We ran r²SCAN+rVV10 shifted to the HSE06 gap on triclinic NaCuSc2Cl8 [P-1] and found that its n(589 nm) nearly ⊥ bc is 1.79, its refractive index at 589 nm for light polarized nearly perpendicular to the ab plane is 1.87 and its n (λ = 589 nm, E at 12° to b) is 1.99.
When RbKSn2Br6 [R3] is calculated with r²SCAN+rVV10, the energy offset between the first and second valence bands is 1.22 eV.